First-principles data

Zr6Pd7Al16 (space group Fm-3m, cubic) | DFT (r2SCAN) | number of electrons in occupied 4d states per Zr atom: 3.1 | occupied Zr 4d band centre relative to EF: -1.67 eV | number of electrons in occupied 4d states per Pd atom: 9.3 | occupied Pd 4d band centre relative to EF: -4.48 eV | number of electrons in occupied 3p states per Al atom: 2.2 | occupied Al 3p band centre relative to EF: -3.76 eV
Rb2K5O2I3 (space group I4/mmm, tetragonal) | r2SCAN+rVV10 | number of electrons in occupied 5p states per I atom: 5.7 | VBM-referenced center of mass of the occupied I 5p partial DOS: -3.64 eV
Fe3Ir2 (space group C2/m) | DFT (r2SCAN) | number of electrons in occupied 3d states per Fe atom: 6.6 | occupied Fe 3d band centre relative to EF: -3.37 eV | number of electrons in occupied 5d states per Ir atom: 8.1 | occupied Ir 5d band centre relative to EF: -3.57 eV
Ca2AuZn4Ga3 (space group P-4m2, tetragonal) | DFT (r2SCAN) | number of electrons in occupied 5d states per Au atom: 9.7 | occupied Au 5d band centre relative to EF: -4.89 eV | number of electrons in occupied 3d states per Zn atom: 10 | occupied Zn 3d band centre relative to EF: -7.52 eV | number of electrons in occupied 4s states per Ga atom: 1.6 | occupied Ga 4s band centre relative to EF: -6.40 eV
LaZnGe (space group I4_1md, tetragonal) | DFT (r2SCAN) | number of electrons in occupied 5d states per La atom: 2.3 | occupied La 5d band centre relative to EF: -1.91 eV | number of electrons in occupied 4f states per La atom: 0.1 | occupied La 4f band centre relative to EF: -1.57 eV | number of electrons in occupied 3d states per Zn atom: 9.9 | occupied Zn 3d band centre relative to EF: -7.44 eV
LaYIn6 (space group P4/mmm, tetragonal) | DFT (r2SCAN) | number of electrons in occupied 5d states per La atom: 2.5 | occupied La 5d band centre relative to EF: -2.15 eV | number of electrons in occupied 4f states per La atom: 0.1 | occupied La 4f band centre relative to EF: -1.11 eV | number of electrons in occupied 4d states per Y atom: 2.3 | occupied Y 4d band centre relative to EF: -2.07 eV
Ba3Zn4Si2 (space group C2/m, monoclinic) | DFT (r2SCAN) | number of electrons in occupied 5p states per Ba atom: 6.0 | occupied Ba 5p band centre relative to EF: -13.80 eV | number of electrons in occupied 3d states per Zn atom: 10 | occupied Zn 3d band centre relative to EF: -7.33 eV | number of electrons in occupied 3p states per Si atom: 4.2 | occupied Si 3p band centre relative to EF: -1.85 eV
Ba2Ni2In3 (space group C2/m, monoclinic) | DFT (r2SCAN) | number of electrons in occupied 5p states per In atom: 2.6 | occupied In 5p band centre relative to EF: -2.45 eV